First-principles data

At the r2SCAN-L level, GaAl3P3Sb (Cm) shows a volume of the unit cell of 358.1 Å³, a number of formula units Z of 2 and a volume per atom of 22.38 Å³.